orthorhombic Pd3La4Ge [Pmm2, no. 25]
functional: r2SCAN
unit-cell volume: 209.4 Å³
number of atoms in the cell: 8